{"compound": "Pb₂HfSnO₆", "space_group": "Pmm2, No. 25", "method": "PBEsol", "unit-cell volume (10 atoms) [Å³]": 138.7}
{"compound": "titanium dioxide-B", "method": "GFN1-xTB (tight binding)", "unit-cell volume (Z = 8) [Å³]": 253.8, "volume per atom [Å³]": 10.58}
{"compound": "La2Ir2Ga", "space_group": "Immm", "method": "r2SCAN", "unit-cell volume (10 atoms) [Å³]": 222.3}
{"compound": "Ba₄PbTeSe₄", "space_group": "I4/m, No. 87", "method": "r2SCAN", "unit-cell volume [Å³]": 732.1, "number of atoms in the cell": 20}
{"compound": "VMn3Ru4", "space_group": "Pmmm", "method": "r2SCAN", "unit-cell volume (8 atoms) [Å³]": 107.6}
{"compound": "wurtzite-derived zinc antimony nitride", "method": "r2SCAN", "unit-cell volume (Z = 4) [Å³]": 311.0, "volume per atom [Å³]": 12.96}
{"compound": "Pd6Pt9P2", "space_group": "R-3", "method": "r2SCAN", "unit-cell volume (hexagonal axes, 51 atoms) [Å³]": 777.8, "volume per atom [Å³]": 15.25}
{"compound": "Hf₄CN₃", "space_group": "Pmmm, No. 47", "method": "PBEsol", "unit-cell volume (Z = 1) [Å³]": 92.96}
{"compound": "KYNb6F18", "space_group": "R3", "method": "r2SCAN", "unit-cell volume (hexagonal axes, 78 atoms) [Å³]": 1212}
{"compound": "Sn₃S₂Se", "space_group": "C2/m, No. 12", "method": "rev-vdW-DF2", "unit-cell volume (24 atoms) [Å³]": 601.4, "volume per atom [Å³]": 25.06}
{"compound": "Ruddlesden-Popper strontium orthotitanate", "space_group": "I4/mmm, No. 139", "method": "r2SCAN+D3", "unit-cell volume (Z = 2) [Å³]": 188.3, "volume per atom [Å³]": 13.45}
{"compound": "Li₂VO₃Cl", "space_group": "C2/m, No. 12", "method": "r2SCAN+rVV10", "unit-cell volume (28 atoms) [Å³]": 380.0}